formula  symmetry  method  remark  result
Nb3VMn4  P4/mmm, No. 123  DFT-r2SCAN  -  N(EF) 0.51 per eV per atom
TiV2O6  Pmn21  HSE06, on the structure from r2SCAN+U  -  ε_inf 6.51
Hf3Rh2IrGa3  P-62m  DFT-r2SCAN  -  N(EF) with SOC 0.42 per eV per atom
GaS  P-6m2, No. 187  r2SCAN+rVV10 and r2SCAN  -  maximum longitudinal piezoelectric stress coefficient 0.14 C/m2; maximum longitudinal piezoelectric strain coefficient 1.6 pC/N; largest shear piezoelectric strain coefficient 3.2 pC/N; hydrostatic piezoelectric strain coefficient (magnitude) 0.0 pC/N; maximum longitudinal g coefficient 18.8 mV m/N; square of the maximum thickness-mode electromechanical coupling factor 0.2 %
Fe2Pd6Sb  Fmmm, No. 69  DFT-r2SCAN  -  avg. Bader vol. (Fe) 10.8 Å3; avg. Bader vol. (Pd) 16.4 Å3; avg. Bader vol. (Sb) 16.5 Å3
CrWO4  Cmmm, No. 65  PBEsol+U  without LO-TO splitting  highest optical phonon frequency at Γ 800 cm-1
YCo2Al5  Immm, No. 71  DFT-r2SCAN  -  EFG Vzz (Y) 9.43 ×10²¹ V/m²; asymmetry parameter of the electric field gradient at Y 0.08; EFG Vzz (Co) 1.15 ×10²¹ V/m²; asymmetry parameter of the electric field gradient at Co 0.21; magnitude of the Co quadrupole coupling constant 11.7 MHz; highest nuclear quadrupole resonance frequency of cobalt 2.49 MHz
CuCo3(PO4)4  Pm  r2SCAN+U  -  O 2p electron count per atom (filled states) 5.0; O 2p-band center vs. VBM (occupied states) -3.13 eV
Ca2BN2Cl  Pnma, No. 62  DFT-r2SCAN  -  one-dimensional rms displacement of Ca atoms at 298 K 0.095 angstrom; one-dimensional rms displacement of B atoms at 298 K 0.091 angstrom; one-dimensional rms displacement of N atoms at 298 K 0.099 angstrom; one-dimensional rms displacement of Cl atoms at 298 K 0.107 angstrom
KHgPdCl6  C2  r2SCAN+rVV10  -  electron mass 12° off the [101] direction 11 m0; electron effective mass along the b axis 14 m0; electron mass 10° off the [10−1] direction 21 m0
La2ZrAu3Al4  P-4m2, No. 115  DFT-r2SCAN  -  ρλ product along the least favorable axis 73.9 ×10⁻¹⁶ Ω m²
film of monoclinic alumina(100) on gallium arsenide (110), coincidence cell 2  -  r2SCAN+rVV10  -  work of interfacial separation 0.302 J/m2; shortest interfacial contact distance 3.05 angstrom; interface dipole potential 0.368 eV
Ag2In8Sn3  C2/m, No. 12  DFT-r2SCAN  -  calculated band gap 0.00 eV
Hf3AlN2  Immm, No. 71  DFT-r2SCAN  -  lowest optical-branch frequency at the BZ center (negative for an imaginary mode) -88.89 cm-1
NaNpTaO6  P-31c, No. 163  r2SCAN+U  -  O 2p electron count per atom (filled states) 4.7; O 2p-band center vs. VBM (occupied states) -2.31 eV
RbLiMgSe2  C2/m, No. 12  r2SCAN+rVV10  -  energy above the ground-state hull 13 meV atom⁻¹; cohesive energy per atom 3.42 eV atom⁻¹; crystal density 3.47 g/cm^3